Calculated properties

Compound; Space group; Method; Result
Nb2Sn3Ge; Fdd2; HSE06; "unit cell volume (48 atoms) 1014 Å³; volume per atom 21.13 Å³"
Cd3In; Pm-3m, no. 221; r²SCAN+SOC; "unit cell volume 90.51 Å³; number of atoms in the cell 4"
C14H16Cl2N2O6; P-1, no. 2; r²SCAN+D3(BJ); cell volume (40 atoms) 376.4 Å³
CoNi3Pt4; P1, no. 1; r²SCAN; volume of the conventional unit cell (8 atoms) 105.8 Å³
MoP; P-6m2; LDA; cell volume (Z = 1) 27.94 Å³
GaIn2Ir2; Ibam, no. 72; r²SCAN; volume of the unit cell (20 atoms) 361.6 Å³
CuPSr; P63/mmc, no. 194; r²SCAN; "volume of the unit cell 124.1 Å³; number of formula units Z 2; volume per atom 20.69 Å³"
BaCdNi2; R-3m, no. 166; r²SCAN; unit cell volume (hexagonal axes, Z = 3) 274.6 Å³
Sr3GaAlP4; C2; r²SCAN+rVV10; "unit-cell volume 887.8 Å³; number of formula units Z 4; volume per atom 24.66 Å³"
Co2IrBi; P-3; r²SCAN+rVV10; "unit cell volume 1040 Å³; number of atoms in the cell 64"
GaSeZr3; Cmcm, no. 63; PBEsol; conventional cell volume (20 atoms) 410.6 Å³
C2TaZr; P63/mmc, no. 194; r²SCAN; "unit-cell volume 95.84 Å³; number of atoms in the cell 8"
Ti5MnCo6; Cmmm; r²SCAN; "unit cell volume 314.2 Å³; number of atoms in the cell 24; volume per atom 13.09 Å³"
BaCaHf2O6; Amm2, no. 38; SevenNet-0 (machine-learned potential); "volume of the unit cell 286.4 Å³; number of formula units Z 2"
B2FeRu5Ti2; P4/mbm, no. 127; r²SCAN; conventional cell volume (20 atoms) 246.4 Å³
cesium strontium bromide; Pnma, no. 62; MACE-MPA-0 (machine-learned potential); unit cell volume (20 atoms) 834.3 Å³
InGa4As5; I-4m2; revPBE+D3(BJ); "conventional cell volume 473.5 Å³; number of formula units Z 2"
ordered MgS0.25Se0.25Te0.5; Amm2, no. 38; r²SCAN; "unit-cell volume 460.7 Å³; number of atoms in the cell 16"
B4PSb3; P-43m, no. 215; r²SCAN; volume of the conventional unit cell (8 atoms) 130.2 Å³
Co2Nd2O8SrTh; P4/mmm, no. 123; HSE06; "volume of the conventional unit cell 194.3 Å³; number of formula units Z 1"
MoS3SeSn; P3m1, no. 156; PBE+D3(BJ); "cell volume V 120.2 Å³; number of atoms in the cell 6"
MoS3SeW; P3m1, no. 156; GFN1-xTB (tight binding); "cell volume 213.1 Å³; number of formula units Z 2"
F6LiRb2Sc; P63mc, no. 186; r²SCAN; "volume of the conventional unit cell 298.8 Å³; number of atoms in the cell 20"
PPd3Pt5; Cmcm, no. 63; PBEsol; unit-cell volume (Z = 4) 527.8 Å³